Simulation summary

NaTl2NpCl6 [C2/m], 237Np Mössbauer spectrum | r2SCAN | isomer shift against NpAl2 (Np): 29 mm/s
NpLaLiO5 [#15], 237Np Mössbauer spectrum | r2SCAN | isomer shift against NpAl2 (Np): -63 mm/s
Rb3UNp3S8 [R-3m], 237Np Mössbauer spectrum | r²SCAN+rVV10 | isomer shift against NpAl2 (Np): 21 mm/s
Zn2NpO2(PO4)2 [C2/m], 237Np Mössbauer spectrum | r2SCAN | isomer shift against NpAl2 (Np): -56 mm/s
Np2CeTl2Se6 [#12], 237Np Mössbauer spectrum | r²SCAN+rVV10 | isomer shift against NpAl2 (Np): 15 mm/s